DFT results

| crystal | space group | method | remark | net magnetisation [μB per formula unit] |
|---|---|---|---|---|
| Ba2Pt3H12 | I4/mmm | r2SCAN | - | 0.00 |
| Ca2Ni2Zn | Immm | r2SCAN | - | 0.00 |
| hexagonal BaF2 | - | r2SCAN | - | 0.00 |
| cubic perovskite CaRuO3 | - | PBE | not the ground state; doubtful | 1.68 |
| Pt2Ni3 | Pm | AM05 | - | 2.69 |
| Cr3Hf2Ta3C8 | P2/m | HISS | another spin order may be lower | 7.92 |
| PdCoGeSi | P4mm | AM05 | - | 0.10 |
| WMo2Tc | Fm-3m | r2SCAN | - | 0.00 |
| HfZr5C6 | C2/m | r2SCAN | - | 0.00 |
| β-LiAsSe2 | - | r2SCAN | - | 0.00 |
| Sm3O3(PO4) | P2_1/c | r2SCAN | 4f moments left out | 0.00 |
| NiMnTe | F-43m | PBE | - | 0.00 |
| CuScSe2 | P3m1 | r2SCAN | - | 0.00 |
| Sn3Sb4 | R-3m | r2SCAN+rVV10 | - | 0.00 |
| LiBC | I4_1md | r2SCAN | - | 0.00 |
| ZrNbN2 | P4/mmm | r2SCAN | - | 0.00 |
| RuIr8(NH3)2(AsS)8(S2) | P21/c | rev-vdW-DF2 | - | 0.00 |
| PdZrF6 | Fm-3m | HSE06 | the magnetic order is undecided | 0.00 |
| EuRe2B6 | Immm | r2SCAN | - | 6.41 |
| Sr3CaNi4O8 | Pm | PBEsol | another spin order may be lower | 5.46 |
| ScNbMnFe | P-43m | vdW-DF-cx | - | 0.24 |
| Ca6Ti3Ta5N14 | R-3m | r2SCAN | - | 0.00 |
| Co2B | I4/mcm | PBEsol | doubtful | 2.02 |
| Ba2CuAlS4 | Fddd | HSE06 | - | 0.00 |
| UO2Cl | Cmcm | r2SCAN+rVV10 | - | 0.00 |
| AuGaTiS4 | P2_1/c | r2SCAN+rVV10 | - | 0.00 |
| VWS4 | Amm2 | LDA | - | 0.00 |
| Cs2HgPb | Cmcm | r2SCAN | - | 0.00 |
| Gd3C | Immm | r2SCAN | another spin order may be lower | 23.82 |
| CsBeI3 | R3m | r2SCAN | - | 0.00 |
| Mn2P2O7 | P21/c | PBEsol+U | other calculations of this phase find no net moment | 10.00 |
| Co9Cu | Amm2 | PBEsol | another spin order may be lower | 14.45 |